First-principles data

magnesium tetrahydroborate (I4̄m2, No. 119); r²SCAN; total spin moment: 0.00 μB per formula unit
Y2NiFeO6 (P21/c); r2SCAN+U; total magnetic moment per formula unit: 6.0 μB
Sc3MgN (C2/m); r²SCAN; net magnetic moment: 0.00 μB per formula unit
CoFe₂ (Cmmm, No. 65); LDA; magnetic moment per formula unit: 6.71 μB
CsPb2CeCl8 (P2/m); r2SCAN+U; magnetic moment per formula unit: 1.00 μB
Zr₅AgIn₂ (Cmmm, No. 65); r²SCAN; net magnetic moment: 0.00 μB per formula unit
Ag₃BiO₃ (R3c, No. 161); optB86b-vdW; magnetic moment: 0.00 μB per formula unit
GdMg₄Pd₂Ag₃ (I4/m, No. 87); r²SCAN; total spin moment: 7.36 μB per formula unit
MoFeGaC (P-3m1); r2SCAN+SOC (remark: other calculations of this phase find no net moment); magnetic moment: 1.39 μB/formula unit
B₃O₄F (P2₁/c, No. 14); r²SCAN; magnetic moment: 0.00 μB/formula unit
IrClBr₃ (Cc, No. 9); rVV10 (remark: other calculations of this phase find no net moment); magnetic moment: 0.54 μB/formula unit
Ta4MoWO12 (C2/m); HSEsol (remark: another spin order may be lower); magnetic moment: 4.00 μB per formula unit
Sr₃Cl₂F₄ (Amm2, No. 38); r2SCAN+rVV10; total magnetic moment: 0.00 μB per formula unit
Mo₃VS₄Se₄ (P3m1, No. 156); PBE+D3(BJ) (remark: another spin order may be lower); net magnetic moment: 0.83 μB per formula unit
AcNbO₄ (I4₁/a, No. 88); r²SCAN; magnetic moment: 0.00 μB/formula unit
Ti₄Mn₂Ga₅ (P2/m, No. 10); r²SCAN; net magnetic moment: 0.00 μB/formula unit